a-ZrO2-HfO2-Ta2O5-Al2O3 (molar ratio 52.3:31.4:9.9:6.4); r2SCAN meta-GGA (remark: a learned potential made the glass); static dielectric constant ε0 17.926
a-B2O3-SiO2-Al2O3-TiO2 (molar ratio 29.2:35:16.8:19); r2SCAN meta-GGA (remark: a learned potential made the glass); static dielectric constant ε0 5.783
a-Al0.52B0.39Si0.09O0.72N0.55; r2SCAN meta-GGA (remark: a learned potential made the glass); static dielectric constant ε0 7.851
a-Al2O3-Y2O3-B2O3-SiO2 (molar ratio 28.9:19:17.4:34.7); r2SCAN meta-GGA (remark: a learned potential made the glass); static dielectric constant ε0 8.539
amorphous In2O3/Ga2O3-doped SnO2 (12.9 mol% In2O3 and 9.8 mol% Ga2O3); r2SCAN meta-GGA (remark: a learned potential made the glass); static dielectric constant ε0 14.721
amorphous Ga91Mg9 oxide; r2SCAN meta-GGA (remark: a learned potential made the glass); static dielectric constant ε0 10.900
a-Y2O3-TiO2-SiO2 (molar ratio 49.3:34.3:16.4); r2SCAN meta-GGA (remark: a learned potential made the glass); static dielectric constant ε0 18.864
amorphous Ge37Si18Se45; r2SCAN meta-GGA (remark: a learned potential made the glass); static dielectric constant ε0 13.551
a-Al2O3-B2O3 (molar ratio 53:47); r2SCAN meta-GGA (remark: a learned potential made the glass); static dielectric constant ε0 6.076
a-Si0.84B0.16O1.37N0.36; r2SCAN meta-GGA (remark: a learned potential made the glass); static dielectric constant ε0 4.218
amorphous Hf75Lu25 oxide; r2SCAN meta-GGA (remark: a learned potential made the glass); static dielectric constant ε0 18.259
a-Se60Ga28Sb12; r2SCAN meta-GGA (remark: a learned potential made the glass); static dielectric constant ε0 15.805